LaNi2In intermetallic [R-3m]
functional: vdW-DF-C09
DOS within ~0.2 eV of EF: 0.702 states/eV per atom
avg. Fermi velocity vF: 4.084 10⁵ m/s

Y2C2Te [C2/c]
functional: r²SCAN
ratio of absorption cross-section to particle volume for a small sphere suspended in water at wavelengths of 400 to 700 nm: 18 μm²/μm³
ratio of absorption cross-section to particle volume for a small sphere suspended in water at wavelengths of 700 to 1350 nm: 6.8 μm²/μm³

LaAuRuO4 [P2/c]
functional: r²SCAN
ΔEf: -1.74 eV per atom

wurtzite-derived Mg2SbN3, vanadium incorporated on the magnesium sublattice
functional: r2SCAN with HSE06 band edges
remark: further charges may be stable
emission linewidth at 300 K for hole capture by the +1 charge state: 0.49 eV

crystalline Zr3NbC4/amorphous ZrO2 interface, with 7 O/nm² at the interface
functional: r2SCAN with HSE06 band edges
remark: a learned potential made the glass; doubtful
Schottky barrier height for holes: 4.075 eV

TiSeHI [R3m]
functional: r²SCAN
harmonic average of the effective mass of holes over crystal directions: 1.071 mₑ

FePt3 contact to 3C-SiC(110)
functional: r2SCAN with HSE06 band edges
remark: this method failed its lab check
Schottky barrier height for electrons: 0.62 eV
Schottky barrier height for holes: 1.60 eV

KGdBeSe3 [Cmcm]
functional: r2SCAN+rVV10 shifted to the HSE06 gap
RI (long-wavelength limit): 2.29
high-frequency relative permittivity: 5.24
refractive index at a wavelength of 589 nm: 2.42
Δn (long-wavelength limit): 0.136
birefringence Δn at 589 nm: 0.186
reciprocal dispersive power: 12

strontium hafnium vanadium oxide (SrHfV2O8) [C2/m], -1.5% uniaxial strain along [001]
functional: HSE
calculated lowest direct band-gap energy E_dir: 4.719 eV

HfVRh4Zn2 intermetallic [P4/mmm]
functional: r²SCAN
spectral position of the reflectivity minimum: 610 nm
R at the reflectance dip: 48 %

cubic NbN(100) deposited on tetragonal Si3Ge(112) [diamond structure (110)]
functional: r2SCAN+rVV10
minimum distance across the interface d_min: 2.61 Å
interface dipole Δ: -2.06 eV

calcium silver oxide (Ca15AgO16) [C2/m]
functional: r2SCAN0
remark: the magnetic order is undecided
maximum atomic magnetic moment μ_max: 0.45 μ_B
net magnetization: 0.03 T
E(lowest non-FM order) − E(FM): 0.0 meV per magnetic atom

rubidium palladium bromide (Rb4Pd3Br10) [I4/mmm]
functional: r2SCAN+rVV10
electronic density of states at the Fermi level N(EF): 0.18 per eV per atom

sodium lithium telluride (NaLiTe) [P4/nmm]
functional: HSE06+D3
ΔEf: -1.11 eV per atom

GdLu3O6 [Pm]
functional: r²SCAN
compression modulus: 166 GPa

Na5P3O10 [C2/c]
functional: r²SCAN
K/G: 2.03
speed of longitudinal sound waves: 5.61 km/s
vt: 3.06 km/s
mean sound speed: 3.41 km/s
ΘD: 431 K
lower limit of lattice thermal conductivity: 1.2 W/m·K

Sr2Ca2In2N [I41/amd]
functional: r²SCAN
bare conduction-electron plasma energy Ep: 2.44 eV
smallest eigenvalue of the unscreened plasma frequency tensor: 0.49 eV
energy of the lowest plasmon mode: 10.50 eV
plasmonic figure of merit −ε′/ε″ at 633 nm: 0.04
fraction of incident sunlight absorbed by an opaque specimen: 54 %
T_vis of a 10 nm film: 30 %

CsCuSeBr6 [C2]
functional: r2SCAN+rVV10
first-neighbor distance r(Cu–Br): 2.38 Å
first-neighbor distance r(Se–Br): 2.56 Å
first-neighbor distance r(Cs–Br): 3.51 Å

La2Ti4O11 [C2/c]
functional: r²SCAN
ΔEf: -3.54 eV per atom

Ga4Bi intermetallic [Imma]
functional: r²SCAN
reflectivity at 450 nm: 85 %
reflectivity at 550 nm: 84 %
reflectivity at 633 nm: 84 %
reflectivity at 650 nm: 84 %

(001) LaRhBN surface [P4/nmm], 14.9 Å film
functional: HSE
DOS within ~0.2 eV of EF: 0.192 states/eV per atom

phenanthrene (C14H10)
functional: r2SCAN+D3(BJ)
frequency of the lowest Γ-point optical mode (negative values denote imaginary frequencies): 27.40 cm⁻¹

MnCo2PtNi4 intermetallic [P4/mmm]
functional: GGA-PBEsol
magnetic moment per atom: 1.08 μ_B/atom

CaPd4Bi2 intermetallic [P42/mnm]
functional: r²SCAN
worst-axis ρ0λ: 33.5 ×10⁻¹⁶ Ω m²